First-principles data

Lu2SnO2 (I4/mmm)
functional: r2SCAN+rVV10
unit cell volume (10 atoms): 186.9 Å³

Ti3ReNi2 (P4/mmm)
functional: r2SCAN
unit cell volume: 83.77 Å³
number of formula units Z: 1

Zn2SnSiO6 (R3)
functional: PBE
unit cell volume (hexagonal axes, 30 atoms): 305.1 Å³
volume per atom: 10.17 Å³

Mg2Zn2STe3 (Pm)
functional: r2SCAN
unit cell volume: 227.7 Å³
number of formula units Z: 1

KMgWNbO6 (F-43m)
functional: PET-OMat-S (machine-learned potential)
unit cell volume (40 atoms): 527.2 Å³
volume per atom: 13.18 Å³

MgHfN2 (R-3m)
functional: SevenNet-l3i5 (machine-learned potential)
unit cell volume (hexagonal axes): 136.7 Å³
number of atoms in the cell: 12
volume per atom: 11.39 Å³

Sm2Ti2O5S2 (I4/mmm)
functional: LDA
unit cell volume: 321.6 Å³
number of atoms in the cell: 22

RbB4N4 (P-6m2)
functional: r2SCAN
unit cell volume: 179.2 Å³
number of atoms in the cell: 9